DFT results

[HSE06] Hf₅ZrS₃ (R3): volume = 19.4 Å³ per atom
[r2SCAN] Pr₃Co₂Sn₇ (Cmmm): energy of formation = -0.51 eV per atom